When ZrTiCuZn [#28] is calculated with DFT (r2SCAN), the E_form is -0.18 eV atom⁻¹.
We ran DFT (r2SCAN) on Sc2Cu3Ga4 [#64] and found that its E_form is -0.42 eV atom⁻¹.
When FeRh2Zn [#123] is calculated with RPA@PBEsol (remark: doubtful: it includes the strain energy of another functional's geometry), the E_form is -0.34 eV atom⁻¹.
When SrYMg2Ni8 [#160] is calculated with DFT (r2SCAN), the E_form is -0.16 eV atom⁻¹.